First-principles data

Crystal, Symmetry, Functional, Remark, Result
PtSnSe, Pca21, r2SCAN with spin–orbit coupling, "The undoped crystal's own electrons and holes change the coefficient by 10 μV/K or more up to 10¹⁹ per cm³ at 600 K and up to 10²⁰ at 900 K, and the second set's often at heavier doping and lower temperature too. Those values, of which some even have their sign reversed, hang on the gap, and on giving electrons and holes the same relaxation time. r2SCAN usually makes a gap too narrow. HSE06 gives these bands a gap of 0.67 eV", "undoped Seebeck coefficient (a, 300 K) -381 μV/K; undoped Seebeck coefficient (a, 600 K) -234 μV/K; undoped Seebeck coefficient (a, 900 K) -161 μV/K; undoped Seebeck coefficient (b, 600 K) 62 μV/K; undoped Seebeck coefficient (b, 900 K) 44 μV/K"
triclinic As2Te2S, "P-1, No. 2", HSE06 with spin–orbit coupling, -, "undoped Seebeck coefficient (best conducting, 600 K) -550 μV/K; undoped Seebeck coefficient (best conducting, 900 K) -413 μV/K; undoped Seebeck coefficient (second, 600 K) 273 μV/K; undoped Seebeck coefficient (second, 900 K) 205 μV/K; undoped Seebeck coefficient (third, 600 K) -200 μV/K; undoped Seebeck coefficient (third, 900 K) -99 μV/K"
trigonal ordered Ba0.5Sr0.5AgP, "P-3m1, No. 164", HSE06 with spin–orbit coupling, -, undoped Seebeck coefficient (600 K) 335 μV/K; undoped Seebeck coefficient (900 K) 226 μV/K
monoclinic BaSb3, "C2/m, No. 12", HSE06 with spin–orbit coupling, -, undoped Seebeck coefficient (300 K) 6 μV/K; undoped Seebeck coefficient (600 K) 4 μV/K; undoped Seebeck coefficient (900 K) -5 μV/K
rhombohedral GaTe, "R3m, No. 160", r2SCAN with spin–orbit coupling, "The undoped crystal's own electrons and holes change the coefficient by 10 μV/K or more up to 10¹⁸ per cm³ at 600 K and up to 10¹⁹ at 900 K, and the second set's often at heavier doping and lower temperature too. Those values hang on the gap, and on giving electrons and holes the same relaxation time. r2SCAN usually makes a gap too narrow. HSE06 gives these bands a gap of 0.87 eV", undoped Seebeck coefficient (600 K) -58 μV/K; undoped Seebeck coefficient (900 K) -66 μV/K
tetragonal PdCs2I2Cl4, "I4/mmm, No. 139", r2SCAN with spin–orbit coupling, "The undoped crystal's own electrons and holes change the coefficient by 10 μV/K or more up to 10¹⁸ per cm³ at 600 K and up to 10¹⁹ at 900 K, and the second set's often at heavier doping and lower temperature too. Those values, of which some even have their sign reversed, hang on the gap, and on giving electrons and holes the same relaxation time. r2SCAN usually makes a gap too narrow. HSE06 gives these bands a gap of 1.30 eV", undoped Seebeck coefficient (600 K) -567 μV/K; undoped Seebeck coefficient (900 K) -424 μV/K
orthorhombic Al2Ca3Ge2, "Immm, No. 71", HSE06 with spin–orbit coupling, -, undoped Seebeck coefficient (600 K) -2 μV/K; undoped Seebeck coefficient (900 K) -3 μV/K
monoclinic BiTeSe3, "P2_1/m, No. 11", r2SCAN with spin–orbit coupling, "The undoped crystal's own electrons and holes change the coefficient by 10 μV/K or more up to 10²¹ per cm³ at 300 K, up to 10²¹ at 600 K and up to 10²¹ at 900 K, and the second set's often at heavier doping and lower temperature too. Those values, of which some even have their sign reversed, hang on the overlap, and on giving electrons and holes the same relaxation time. r2SCAN can close a real gap. HSE06 gives these bands no gap", undoped Seebeck coefficient (300 K) -1 μV/K; undoped Seebeck coefficient (600 K) -2 μV/K; undoped Seebeck coefficient (900 K) -5 μV/K